r²SCAN predicts that HfAu2Zn8 [Immm] has a permittivity at 633 nm (ε1) of -4.4 and a permittivity at 633 nm (ε2) of 28.
r²SCAN predicts that HfIr2 [C2/m, #12] has a permittivity at 633 nm (ε1) of 7.2 and a permittivity at 633 nm (ε2) of 23.
r²SCAN gives Sc13Ni6In [R-3m] a permittivity at 633 nm (ε1) of -1.3 and a permittivity at 633 nm (ε2) of 22.
r²SCAN gives CaEuCu2Sb2 [P-3m1, #164] a permittivity at 633 nm (ε1) of 23 and a permittivity at 633 nm (ε2) of 16.
r²SCAN gives PaRuAsH [P4/nmm, #129] a permittivity at 633 nm (ε1) of 8.9 and a permittivity at 633 nm (ε2) of 18.
r²SCAN gives Ti6SnBi [Pm-3] a permittivity at 633 nm (ε1) of -1.1 and a permittivity at 633 nm (ε2) of 23.
r²SCAN predicts that SrCu2Ga [Pmmn, #59] has a permittivity at 633 nm (ε1) of -10 and a permittivity at 633 nm (ε2) of 12.
r²SCAN predicts that Y2Rh6Si [Fm-3m] has a permittivity at 633 nm (ε1) of 8.5 and a permittivity at 633 nm (ε2) of 30.
r²SCAN gives CaPd3B [P21/m, #11] a permittivity at 633 nm (ε1) of 2.6 and a permittivity at 633 nm (ε2) of 16.
r²SCAN predicts that Au5Zn7 [C2/m, #12] has a permittivity at 633 nm (ε1) of -19 and a permittivity at 633 nm (ε2) of 17.
r²SCAN predicts that EuFeOSe [P4/nmm, #129] has a permittivity at 633 nm (ε1) of 6.5 and a permittivity at 633 nm (ε2) of 7.9.
r²SCAN predicts that Sc2Pd4Sn3 [P-3m1, #164] has a permittivity at 633 nm (ε1) of -2.6 and a permittivity at 633 nm (ε2) of 14.